Formula  Space group  Theory  Remark  Result
Nb2Pt3Se8  Pbam  HSE06  -  total magnetic moment per formula unit 0.00 μB
Tc2N  P6_3/mmc  r2SCAN  -  net magnetisation per formula unit 0.00 μB
Y2Ni9Ga  Cmmm  r2SCAN  -  net magnetic moment 1.88 μB/formula unit
Sc5IrIn4  P4/mmm  r2SCAN  -  total magnetic moment 0.49 μB/formula unit
LaCo2B2N  I4/mmm  r2SCAN  -  net moment 0.00 μB/formula unit
Li3Ni4Cu  Pmna  r2SCAN  -  total spin moment per formula unit 1.23 μB
SrFe4Pb2  I4/mcm  PBE  another spin order may be lower  net magnetic moment 9.67 μB/formula unit
La2Pt2Pb  P4/mbm  r2SCAN  -  total magnetization 0.00 μB per formula unit
SrSn2As2  R-3m  r2SCAN+rVV10  -  total magnetization 0.00 μB per formula unit
NbMnSi  P-62m  r2SCAN  -  total spin moment 0.00 μB per formula unit
MnFeRhAl  P-4m2  r2SCAN  -  total magnetic moment 2.1 μB per formula unit
Fe3PbTe2  P6_3/mmc  rVV10  another spin order may be lower  magnetic moment 6.84 μB/formula unit
cubic RbNiF3  -  LDA+U  -  magnetic moment per formula unit 0.00 μB
Li2ZrCl6  R-3  r2SCAN+D4  -  net moment per formula unit 0.00 μB
Fe2CoPd  P4/mmm  PBE  another spin order may be lower  magnetic moment 7.75 μB per formula unit
Gd6TeO12  R-3  r2SCAN  -  total spin moment 0.00 μB per formula unit